DFT results

BEEF-vdW gives Cu2S2Se2TiZn [Fmm2, no. 42] a conventional cell volume (32 atoms) of 683.1 Å³. GGA-PBEsol gives Cu2Ta3 [I4/mmm, no. 139] a conventional cell volume (10 atoms) of 153.1 Å³ and a volume per atom of 15.31 Å³.